Task: estimate the SG4 result for monoclinic Sc2GeSe (C2/m, #12).
Answer: volume of the unit cell 160.3 Å³, number of atoms in the cell 8 and volume per atom 20.04 Å³

Q: What does DFT-LDA give for rhombohedral ordered HgS0.2Te0.8 (R3m, #160)?
A: The volume of the unit cell (hexagonal axes) is 954.4 Å³ and the number of atoms in the cell is 30.